Calculated properties

According to DFT-PBEsol, CoNiCu$_{2}$ (I$\bar{4}$m2, tetragonal) has a unit cell volume of 86.77 Å³ and a number of formula units Z of 2.

According to CHGNet 0.3.0 (machine-learned potential), CdNiOS (P4/nmm, tetragonal) has a unit cell volume of 131.9 Å³ and a number of formula units Z of 2.

According to DFT-PBEsol, CdF3H3Pb (Pmmm, orthorhombic) has a unit cell volume (8 atoms) of 142.9 Å³.

According to DFT-r2SCAN, YWN3 (Pm) has a unit cell volume (Z = 1) of 76.20 Å³.

According to TPSS, Mg$_{3}$HgS$_{4}$ (Cmmm, orthorhombic) has a unit cell volume of 301.7 Å³ and a number of formula units Z of 2.

At the DFT-r2SCAN level, V$_{4}$Si (R32, rhombohedral) shows a unit cell volume (hexagonal axes, 120 atoms) of 1544 Å³.

At the r²SCAN+D3(BJ) level, MgSn5O6 (P4mm) shows a unit cell volume (Z = 1) of 207.6 Å³.

At the DFT-PBE level, CoCu (P-6m2) shows a unit cell volume of 23.02 Å³ and a number of atoms in the cell of 2.

At the r²SCAN+D4 level, C$_{10}$H$_{2}$F$_{4}$O$_{2}$S (P$\bar{1}$, triclinic) shows a unit cell volume of 441.7 Å³, a number of atoms in the cell of 38 and a volume per atom of 11.62 Å³.

According to MACE-MPA-0 (machine-learned potential), CuV$_{2}$Te$_{4}$ (C2/m, monoclinic) has a unit cell volume of 324.2 Å³, a number of atoms in the cell of 14 and a volume per atom of 23.16 Å³.

At the DFT-PBEsol level, LaScS$_{2}$ (R3m, rhombohedral) shows a unit cell volume (hexagonal axes, Z = 3) of 249.1 Å³.

At the r²SCAN+SOC level, TaNbVW$_{9}$ (Imm2, orthorhombic) shows a unit cell volume (24 atoms) of 383.3 Å³.

According to DFT-r2SCAN, Ag$_{3}$Zn$_{5}$ (Cmmm, orthorhombic) has a unit cell volume of 243.4 Å³ and a number of atoms in the cell of 16.

At the DFT-r2SCAN level, Pd12GaSb3 (P4/mmm) shows a unit cell volume (Z = 1) of 253.6 Å³.

At the DFT-PBEsol level, Ni$_{2}$CuZn$_{4}$ (I4/mmm, tetragonal) shows a unit cell volume of 181.9 Å³ and a number of formula units Z of 2.

According to r²SCAN+U, Sr$_{2}$Cu(SeO$_{3}$)$_{2}$Cl$_{2}$ (P2$_{1}$/c, monoclinic) has a unit cell volume (26 atoms) of 423.5 Å³.

At the DFT-r2SCAN level, PbSn$_{2}$O$_{6}$ (P4$_{2}$/mnm, tetragonal) shows a unit cell volume of 229.3 Å³ and a number of atoms in the cell of 18.

According to DFT-r2SCAN, AcWN3 (R3c) has a unit cell volume (hexagonal axes, Z = 6) of 407.4 Å³ and a volume per atom of 13.58 Å³.

According to DFT-PBEsol, Nb$_{12}$SeS$_{3}$ (Fm$\bar{3}$, cubic) has a unit cell volume of 1013 Å³ and a number of formula units Z of 4.

At the DFT-r2SCAN level, Zr$_{3}$Os (Cmcm, orthorhombic) shows a unit cell volume of 339.7 Å³ and a number of formula units Z of 4.

According to DFT (LDA), Zr3Te3SSe2 (Cm) has a unit cell volume (18 atoms) of 472.9 Å³.

According to DFT-HSE06, Ti$_{15}$Cd$_{6}$Bi$_{2}$As (Fmmm, orthorhombic) has a unit cell volume (Z = 4) of 1728 Å³.

At the PBEsol+U level, Zn$_{2}$SnTe$_{4}$ (P$\bar{4}$2m, tetragonal) shows a unit cell volume (7 atoms) of 215.3 Å³.

According to SevenNet-0 (machine-learned potential), MgRuP$_{2}$ (R3m, rhombohedral) (remark: doubtful: it relaxed to a cell whose proportions differ from the given one's by over 8%) has a unit cell volume (hexagonal axes) of 205.6 Å³ and a number of formula units Z of 3.